- Dy2OS2 in Pnma, T/K = 600: r2SCAN meta-GGA median mean free path of heat carriers 20 nm, median heat-carrier speed 2.2 km s⁻¹, median relaxation time τ of the heat carriers 8.2 ps